Calculated properties

r²SCAN+U run on cubic manganese hexafluorozirconate (Fm-3m) finished: theoretical density = 3.08 g/cm³ [experiment: density = 3.177 g/cm³ (cubic, ordered ReO3 type, X-ray density)]
r²SCAN+rVV10 run on hexagonal CsBSe2 (P-6) finished: formation energy = -0.74 eV/atom
derived from a calculation of effective masses (r²SCAN on HSE06+D3's structure, without spin-orbit coupling) run on trigonal zirconium(IV) sulfide (ZrS2) (P-3m1) finished: electron effective mass averaged in the layer plane from r2SCAN = 0.52 mₑ
PBE run on orthorhombic Al3InP4 (Amm2), +2.25% uniaxial strain along [100], other dimensions held finished: computed band-gap energy = 1.58 eV
r2SCAN run on L21 Rh2CuSn finished: theoretical density = 11.05 g/cm³, ΔE vs. competing phases = -87 meV per atom, cohesive energy (E_coh) = 4.85 eV/atom, density of states at the Fermi level = 0.39 per eV per atom
PBEsol run on YAg2In (Fm-3m) finished: line resistivity at 8 nm linewidth and 300 K (square cross-section) = 34.8 uOhm cm
r²SCAN+U run on rhombohedral Cs3W2F9 (R3m) finished: theoretical density = 5.63 g/cm³
PBEsol on HSE06 bands with spin–orbit coupling run on rhombohedral AlBN2 (R3m) finished: isotropic average of the electron mobility at T = 300 K = 266.1 cm2/V·s, μ_e,ab (300 K) = 217.9 cm2/V·s, c-axis electron mobility μ_n (300 K) = 362.5 cm2/V·s, μ_h (300 K, directional average) = 39.06 cm2/V·s, mobility of holes parallel to the basal plane at T = 300 K = 53.06 cm2/V·s, μ_h,c (300 K) = 11.06 cm2/V·s
r²SCAN+rVV10 run on orthorhombic cesium lead trichloride (CsPbCl3) (Fddd) finished: formation energy = -1.74 eV/atom
r2SCAN run on Ba2TiO4 (I4/mmm) finished: electronic contribution to the dielectric constant from r2SCAN = 4.73
PBEsol on HSE06 bands with spin–orbit coupling run on trigonal BeZnS2 (P3m1) finished: mobility of holes parallel to the basal plane at T = 300 K = 60.47 cm2/V·s, μ_h,c (300 K) = 36.63 cm2/V·s, mean in-plane hole mobility at 300 K (plane of strain) = 60.47 cm2/V·s, μ_h (300 K, perpendicular to the strained plane) = 36.63 cm2/V·s
evGW0 run on orthorhombic Sr2Sn (Pnma) finished: computed band-gap energy = 0.80 eV